DFT results

With r²SCAN, we obtain for Hf<sub>3</sub>Zr<sub>3</sub>NbN<sub>8</sub> in R-3m a DOS(E<sub>F</sub>) of 0.26 per eV per atom.